DFT results

CuAu₆Sn (P4/mmm, no. 123) was studied in r2SCAN meta-GGA (remark: metallic, and in good metals electrons carry most of the heat), where its B/G ratio equals 18.6, its speed of longitudinal sound waves equals 2.94 km s⁻¹, its transverse sound velocity equals 0.66 km s⁻¹, its mean acoustic wave velocity equals 0.75 km s⁻¹, its Debye temperature equals 86 K and its κph,min equals 0.35 W m⁻¹ K⁻¹.
ScHf2Zr4Ti (P4/mmm) was studied in r2SCAN meta-GGA (remark: metallic, and in good metals electrons carry most of the heat), where its B/G ratio equals 2.50, its speed of longitudinal sound waves equals 4.27 km s⁻¹, its transverse sound velocity equals 2.18 km s⁻¹, its mean acoustic wave velocity equals 2.44 km s⁻¹, its Debye temperature equals 258 K and its κph,min equals 0.61 W m⁻¹ K⁻¹.
Hf9Mo4Ge (P63/mmc) was studied in r2SCAN meta-GGA (remark: metallic, and in good metals electrons carry most of the heat), where its B/G ratio equals 2.26, its speed of longitudinal sound waves equals 4.34 km s⁻¹, its transverse sound velocity equals 2.29 km s⁻¹, its mean acoustic wave velocity equals 2.56 km s⁻¹, its Debye temperature equals 280 K and its κph,min equals 0.67 W m⁻¹ K⁻¹.
Rh₂PtSn₂ (Cmc2₁, no. 36) was studied in r2SCAN meta-GGA (remark: metallic, and in good metals electrons carry most of the heat), where its B/G ratio equals 5.37, its speed of longitudinal sound waves equals 4.02 km s⁻¹, its transverse sound velocity equals 1.55 km s⁻¹, its mean acoustic wave velocity equals 1.76 km s⁻¹, its Debye temperature equals 204 K and its κph,min equals 0.60 W m⁻¹ K⁻¹.
Within r2SCAN meta-GGA, Rb₂GeB₄O₉ (P2₁, no. 4) is found to have a B/G ratio of 1.88, a speed of longitudinal sound waves of 4.56 km s⁻¹, a transverse sound velocity of 2.54 km s⁻¹, a mean acoustic wave velocity of 2.83 km s⁻¹, a Debye temperature of 353 K and a κph,min of 0.94 W m⁻¹ K⁻¹.
AgNiF₃ (Cmcm, no. 63) was studied in r²SCAN+U, where its B/G ratio equals 3.73, its speed of longitudinal sound waves equals 4.48 km s⁻¹, its transverse sound velocity equals 1.99 km s⁻¹, its mean acoustic wave velocity equals 2.25 km s⁻¹, its Debye temperature equals 292 K and its κph,min equals 0.89 W m⁻¹ K⁻¹.
TiPd₂In₂ (Pmmn, no. 59) was studied in r2SCAN meta-GGA (remark: metallic, and in good metals electrons carry most of the heat), where its B/G ratio equals 3.04, its speed of longitudinal sound waves equals 4.44 km s⁻¹, its transverse sound velocity equals 2.12 km s⁻¹, its mean acoustic wave velocity equals 2.39 km s⁻¹, its Debye temperature equals 266 K and its κph,min equals 0.68 W m⁻¹ K⁻¹.
Within r2SCAN meta-GGA, MnNi₉Sb₂ (P4/mmm, no. 123) (remark: metallic, and in good metals electrons carry most of the heat) is found to have a B/G ratio of 2.18, a speed of longitudinal sound waves of 5.59 km s⁻¹, a transverse sound velocity of 2.98 km s⁻¹, a mean acoustic wave velocity of 3.33 km s⁻¹, a Debye temperature of 432 K and a κph,min of 1.2 W m⁻¹ K⁻¹.
Within r2SCAN meta-GGA, Ti2Rh2Zn3 (C2/m) (remark: metallic, and in good metals electrons carry most of the heat) is found to have a B/G ratio of 2.53, a speed of longitudinal sound waves of 5.02 km s⁻¹, a transverse sound velocity of 2.56 km s⁻¹, a mean acoustic wave velocity of 2.87 km s⁻¹, a Debye temperature of 348 K and a κph,min of 0.94 W m⁻¹ K⁻¹.
Within r²SCAN+U, CrAsO4 (Cmcm) is found to have a B/G ratio of 1.67, a speed of longitudinal sound waves of 6.62 km s⁻¹, a transverse sound velocity of 3.82 km s⁻¹, a mean acoustic wave velocity of 4.24 km s⁻¹, a Debye temperature of 566 K and a κph,min of 1.6 W m⁻¹ K⁻¹.
Within r2SCAN meta-GGA, IrPd₃Pt₄ (I4/mmm, no. 139) (remark: metallic, and in good metals electrons carry most of the heat) is found to have a B/G ratio of 3.25, a speed of longitudinal sound waves of 4.42 km s⁻¹, a transverse sound velocity of 2.07 km s⁻¹, a mean acoustic wave velocity of 2.33 km s⁻¹, a Debye temperature of 281 K and a κph,min of 0.78 W m⁻¹ K⁻¹.
ErHg₂ (P6/mmm, no. 191) was studied in r2SCAN meta-GGA (remark: metallic, and in good metals electrons carry most of the heat), where its B/G ratio equals 2.29, its speed of longitudinal sound waves equals 3.00 km s⁻¹, its transverse sound velocity equals 1.58 km s⁻¹, its mean acoustic wave velocity equals 1.76 km s⁻¹, its Debye temperature equals 184 K and its κph,min equals 0.42 W m⁻¹ K⁻¹.